| compound | symmetry | method | result |
|---|---|---|---|
| Br8 Li2 Pa1 Sr1 | P-1 | r2SCAN+rVV10 | unit cell volume (Z = 1) 387.7 Å³ |
| Al2 As1 P1 | R-3m | r²SCAN | unit cell volume (hexagonal axes) 538.0 Å³; number of formula units Z 6 |